Computed values

formula	space group	method	remark	elastic stiffness constant C12 [GPa]	elastic stiffness constant C13 [GPa]	elastic stiffness constant C33 [GPa]	elastic stiffness constant C44 [GPa]	maximum site-projected spin moment [μ_B]	isotropic Poisson ratio (VRH)
FeIrCu2	#99	PBEsol	not the ground state	70.99	131.8	212.4	142.0	0.723	0.238